revTPSS predicts that ScMoN2 (Pnma) has a density of 6.60 g/cm³ and a states at Fermi level of 0.07 per eV per atom.
r²SCAN+rVV10 gives Cs3Cu2Cl5 (Pnma) a density of 3.81 g/cm³.
PBEsol predicts that Ce2Ir3PdSi4 (P-4m2) has a density of 10.61 g/cm³, a mean distance to the nearest neighbour of 2.548 Å, a lattice constant a of 4.137 Å, a lattice constant c of 9.839 Å and a mean distance from the Ce site to its 16 nearest neighbours of 3.186 Å.
r2SCAN predicts that CuPdSe4 (C2/m) has a density of 6.89 g/cm³.